DFT results

Task: estimate the DFT-r2SCAN result for PrCuAl3 (I4mm, tetragonal).
Answer: strain at ultimate tensile strength (UTS) 20 % and ideal tensile strength along the c axis 14.6 GPa